{"formula": "HZO", "sg": "Pc", "case": "fluorine–oxygen complex (F_{O}–O_{i}), ordered mixed crystal", "xc": "HSE06", "remark": "the host may rearrange around F_O–O_i(0)", "binding energy of the complex (neutral pair from neutral constituents, energy cost of separating the pair) [eV]": 2.96}
{"formula": "monoclinic zirconium dioxide", "case": "aluminum–nitrogen complex (AlZr–NO)", "xc": "r2SCAN", "remark": "Al_Zr–N_O(+6) has rearranged away from the named sites; Al_Zr–N_O(+6) may not be converged; the host may rearrange around Al_Zr(+1)", "binding energy of the complex (Al_{Zr}^{•} + N_{O}^{•••••} ⇌ (Al_{Zr}–N_{O})^{••••••}, energy cost of separating the pair) [eV]": 2.80}
{"formula": "monoclinic hafnia", "case": "lutetium–copper complex (Lu_{Hf}–Cu_{i})", "xc": "PBE0", "binding energy of the complex (Lu_{Hf}′ + Cu_{i}^{•••} ⇌ (Lu_{Hf}–Cu_{i})^{••}, energy cost of separating the pair) [eV]": 0.88, "binding energy of the complex (Lu_{Hf}′ + Cu_{i}^{••} ⇌ (Lu_{Hf}–Cu_{i})^{•}, energy cost of separating the pair) [eV]": 0.61, "binding energy of the complex (Lu_{Hf}′ + Cu_{i}^{•} ⇌ (Lu_{Hf}–Cu_{i})^{×}, energy cost of separating the pair) [eV]": 0.34, "binding energy of the complex (Lu_{Hf}′ + Cu_{i}′ ⇌ (Lu_{Hf}–Cu_{i})′′, energy cost of separating the pair) [eV]": 0.00}
{"formula": "α-quartz SiO2", "sg": "P3221", "case": "B on Si's site next to Mg on Si's site", "xc": "PBE0", "remark": "B_Si–Mg_Si(-3) may not be converged", "binding energy of the complex (B_{Si}′ + Mg_{Si}′′ ⇌ (B_{Si}–Mg_{Si})′′′, energy cost of separating the pair) [eV]": -1.86}
{"formula": "monoclinic gallium(III) oxide", "case": "chlorine–zirconium complex (ClO–ZrGa)", "xc": "HSE06", "binding energy of the complex (Cl_{O}^{•} + Zr_{Ga}^{•} ⇌ (Cl_{O}–Zr_{Ga})^{••}, energy cost of separating the pair) [eV]": -0.80}